Simulation summary

Task: estimate the r²SCAN result for ScF3 (R-3c).
Answer: average Bader volume per Sc atom 8.1 Å^3 and average Bader volume per F atom 16.7 Å^3

Task: estimate the r²SCAN result for alpha-GeO$_8$P$_2$Sr.
Answer: average Bader volume per Sr atom 17.4 Å^3, average Bader volume per Ge atom 5.7 Å^3, average Bader volume per P atom 2.8 Å^3 and average Bader volume per O atom 14.7 Å^3

Q: What does r2SCAN+rVV10 give for Cs3ScCl6 (C2/c)?
A: The average Bader volume per Cs atom is 37.6 Å^3, the average Bader volume per Sc atom is 9.6 Å^3 and the average Bader volume per Cl atom is 33.4 Å^3.

Q: What does r²SCAN give for Ni3Cu3In2 (Pmmm)?
A: The average Bader volume per Ni atom is 12.6 Å^3, the average Bader volume per Cu atom is 12.4 Å^3 and the average Bader volume per In atom is 14.9 Å^3.

Task: estimate the r²SCAN result for the calcium molybdenum nitride CaMoN$_2$ (P6$_3$/mmc).
Answer: average Bader volume per Ca atom 10.6 Å^3, average Bader volume per Mo atom 11.4 Å^3 and average Bader volume per N atom 11.5 Å^3

Task: estimate the r²SCAN result for the lithium protactinium plutonium sulfide Li$_3$PaPu$_2$S$_6$ (C2/m).
Answer: average Bader volume per Li atom 4.0 Å^3, average Bader volume per Pa atom 20.0 Å^3, average Bader volume per Pu atom 20.8 Å^3 and average Bader volume per S atom 30.7 Å^3

Q: What does r²SCAN give for intermetallic YHfCu (I4/mmm)?
A: The average Bader volume per Y atom is 18.8 Å^3, the average Bader volume per Hf atom is 20.1 Å^3 and the average Bader volume per Cu atom is 27.7 Å^3.

Task: estimate the r²SCAN result for the tantalum niobium palladium boride TaNbPd$_2$B$_2$ (Amm2).
Answer: average Bader volume per Ta atom 12.2 Å^3, average Bader volume per Nb atom 12.1 Å^3, average Bader volume per Pd atom 16.4 Å^3 and average Bader volume per B atom 8.8 Å^3

Task: estimate the r2SCAN+rVV10 result for C$_{27}$H$_{27}$NO$_4$ (P1).
Answer: average Bader volume per C atom 9.7 Å^3, average Bader volume per H atom 6.0 Å^3, average Bader volume per O atom 15.5 Å^3 and average Bader volume per N atom 12.2 Å^3

Task: estimate the r²SCAN result for the iron silicide Fe$_{31}$Si$_{12}$ (P321).
Answer: average Bader volume per Fe atom 11.0 Å^3 and average Bader volume per Si atom 13.3 Å^3

Q: What does r2SCAN+rVV10 give for KRe4O8F13 (C2)?
A: The average Bader volume per K atom is 18.1 Å^3, the average Bader volume per Re atom is 9.0 Å^3, the average Bader volume per O atom is 15.4 Å^3 and the average Bader volume per F atom is 13.5 Å^3.

Q: What does r²SCAN give for Ba3La3Ti4NbO18 (R3m)?
A: The average Bader volume per Ba atom is 20.1 Å^3, the average Bader volume per La atom is 18.3 Å^3, the average Bader volume per Ti atom is 6.8 Å^3, the average Bader volume per Nb atom is 9.0 Å^3 and the average Bader volume per O atom is 12.3 Å^3.